First-principles data

PET-OMAD-S (machine-learned potential) predicts that Hf₂S (space group P3̄m1, No. 164) has a minimum optical phonon frequency ω_min at the Γ point (imaginary modes negative) of 102.6 cm^-1, an isotropically averaged linear thermal expansion coefficient (TEC) at 300 K of 7.767 ppm/K, a CTE perpendicular to c at 300 K of -1.515 ppm/K, a linear thermal expansion coefficient parallel to the c axis at 300 K of 26.33 ppm/K, a mean Gruneisen parameter ⟨γ⟩ (300 K) of 1.467 and a Cp at 300 K of 69.63 J/(mol K).
PBEsol+DMFT predicts that Pt₂NiGe (space group Fmmm, No. 69) has a Sommerfeld coefficient γ of 2.752 mJ/(mol K²).
r2SCAN+rVV10 gives C₂H₁₂ClNNa₂O₈P₂ (space group P2₁/m, No. 11) an entropy of lattice vibrations at 50 K of 28 J/(mol K), an entropy of lattice vibrations at 100 K of 98 J/(mol K), an entropy of lattice vibrations at 200 K of 244 J/(mol K), an entropy of lattice vibrations at 298 K of 364 J/(mol K), an entropy of lattice vibrations at 600 K of 652 J/(mol K) and an entropy of lattice vibrations at 1000 K of 918 J/(mol K).
r2SCAN gives Mg₂ZnGa₃ (space group Fmmm, No. 69) an energy above the convex hull of 57 meV/atom, a cohesive energy Ec of 2.33 eV atom⁻¹, a DOS(EF) of 0.29 per eV per atom, a bare Sommerfeld coefficient of 4.08 mJ/(mol K²) and a volumetric mass density of 4.99 g/cm³.
a learned potential, harmonic, at constant volume, without any electrons' part, on a structure that the potential relaxed and DFT didn't gives Ti₃SiO (space group Cmcm, No. 63) (element: Si) a harmonic phonon heat capacity at 298 K calculated with a machine-learned potential of 102.5 J/(mol K).
r2SCAN gives NaAg₃O₂ (space group Ibam, No. 72) an entropy of lattice vibrations at 50 K of 34.2 J/(mol K), an entropy of lattice vibrations at 100 K of 79.8 J/(mol K), an entropy of lattice vibrations at 200 K of 148.2 J/(mol K), an entropy of lattice vibrations at 298 K of 198.0 J/(mol K), an entropy of lattice vibrations at 600 K of 295.2 J/(mol K) and an entropy of lattice vibrations at 1000 K of 370.2 J/(mol K).
r2SCAN+U predicts that Mg₅VO₆ (space group C2/m, No. 12) has a Cv(50 K) of 6 J/(mol K), a Cv(100 K) of 52 J/(mol K), a Cv(200 K) of 164 J/(mol K), a Cv(298 K) of 223 J/(mol K), a Cv(600 K) of 277 J/(mol K) and a Cv(1000 K) of 290 J/(mol K).
r2SCAN gives Ag₅Cu₃F₁₂ (space group P6̄2m, No. 189) an energy above the convex hull of 8 meV/atom, a cohesive energy Ec of 3.33 eV atom⁻¹, a DOS(EF) of 0.24 per eV per atom, a bare Sommerfeld coefficient of 11.4 mJ/(mol K²) and a volumetric mass density of 6.03 g/cm³.
PBEsol+DMFT gives the (001) facet of Ni₂Cu (space group I4₁/amd, No. 141) (slab thickness = 10.5 Å) a Sommerfeld coefficient γ of 49.17 mJ/(mol K²).
r2SCAN gives Ba₂CaCuGa₂F₁₄ (space group C2/c, No. 15) an entropy of lattice vibrations at 50 K of 46 J/(mol K), an entropy of lattice vibrations at 100 K of 150 J/(mol K), an entropy of lattice vibrations at 200 K of 354 J/(mol K), an entropy of lattice vibrations at 298 K of 514 J/(mol K), an entropy of lattice vibrations at 600 K of 832 J/(mol K) and an entropy of lattice vibrations at 1000 K of 1082 J/(mol K).
r2SCAN+rVV10 predicts that Ba₂GeSe₂S₂ (space group P2₁/m, No. 11) has a Cv(50 K) of 72.1 J/(mol K), a Cv(100 K) of 119.7 J/(mol K), a Cv(200 K) of 153.3 J/(mol K), a Cv(298 K) of 163.8 J/(mol K), a Cv(600 K) of 171.5 J/(mol K) and a Cv(1000 K) of 173.6 J/(mol K).
PBEsol+DMFT predicts that SnMoS₄ (space group Pm, No. 6) has a Sommerfeld coefficient γ of 5.004 mJ/(mol K²).
PBEsol+DMFT predicts that RhCo (space group I4₁/amd, No. 141) has a Sommerfeld coefficient γ of 15.452 mJ/(mol K²).
PBEsol+DMFT predicts that V₃Cr₃Ge₂ (space group R32, No. 155) has a Sommerfeld coefficient γ of 12.280 mJ/(mol K²).
r2SCAN gives Y₃(SeO₃)₄F (space group P6₃, No. 173) a Cv(50 K) of 80 J/(mol K), a Cv(100 K) of 186 J/(mol K), a Cv(200 K) of 316 J/(mol K), a Cv(298 K) of 384 J/(mol K), a Cv(600 K) of 460 J/(mol K) and a Cv(1000 K) of 484 J/(mol K).
r2SCAN predicts that La3GaSn2 (space group Pnma) has an energy above the convex hull of 75 meV/atom, a cohesive energy Ec of 4.35 eV atom⁻¹, a DOS(EF) of 0.49 per eV per atom, a bare Sommerfeld coefficient of 6.90 mJ/(mol K²), a volumetric mass density of 6.44 g/cm³ and a formation energy with SOC of -0.829 eV atom⁻¹.
PBEsol+DMFT predicts that CrCu₅ (space group P4/mmm, No. 123) (remark: not the ground state) has a Sommerfeld coefficient γ of 12.906 mJ/(mol K²).
r2SCAN predicts that Ca₂TiRh₅Si₂ (space group P4/mbm, No. 127) has an energy above the convex hull of 61 meV/atom, a cohesive energy Ec of 5.36 eV atom⁻¹, a DOS(EF) of 0.30 per eV per atom, a bare Sommerfeld coefficient of 7.1 mJ/(mol K²) and a volumetric mass density of 7.25 g/cm³.
r2SCAN predicts that Mn3Ni12Ga (space group P4/mmm) has an energy above the convex hull of 0.0 meV/atom, a cohesive energy Ec of 4.49 eV atom⁻¹, a DOS(EF) of 0.43 per eV per atom, a bare Sommerfeld coefficient of 16.2 mJ/(mol K²) and a volumetric mass density of 8.74 g/cm³.
r2SCAN gives Hf₂CuSi (space group P2₁/m, No. 11) an energy above the convex hull of 55 meV/atom, a cohesive energy Ec of 5.88 eV atom⁻¹, a DOS(EF) of 0.72 per eV per atom, a bare Sommerfeld coefficient of 6.76 mJ/(mol K²), a volumetric mass density of 10.84 g/cm³ and a formation energy with SOC of -0.563 eV atom⁻¹.
r2SCAN predicts that Sr₃BiO (space group Pm3̄m, No. 221) has a minimum optical phonon frequency ω_min at the Γ point (imaginary modes negative) of 77.16 cm^-1, an isotropically averaged linear thermal expansion coefficient (TEC) at 300 K of 21.01 ppm/K, a mean Gruneisen parameter ⟨γ⟩ (300 K) of 1.792, a Cp at 300 K of 125.55 J/(mol K) and a S_298.15 of 211.85 J/(mol K).
a learned potential, harmonic, on a structure that the potential relaxed and DFT didn't predicts that SrMg₂Zn₃ (space group P6/mmm, No. 191) has an upper-to-lower edge frequency ratio of the lowest phonon band gap (machine-learning potential, 1 if no gap) of 1.46, a vibrational zero-point energy calculated with a machine learning force field of 25.0 meV/atom and a vibrational contribution to the entropy at T = 298 K (ML potential) of 241.8 J/(mol K).
r2SCAN predicts that Y₅Ru₂Ga (space group I4/mcm, No. 140) has an energy above the convex hull of 29 meV/atom, a cohesive energy Ec of 4.92 eV atom⁻¹, a DOS(EF) of 0.69 per eV per atom, a bare Sommerfeld coefficient of 13.04 mJ/(mol K²) and a volumetric mass density of 6.09 g/cm³.
r2SCAN+rVV10 predicts that Hf₂₂Al₆.₂Zr₆.₂O₆₅.₆ glass (remark: a learned potential made the glass) has a vibrational entropy (300 K) of 2.27 k_B per atom and a zero-point vibrational energy (ZPVE) of 71.3 meV/atom.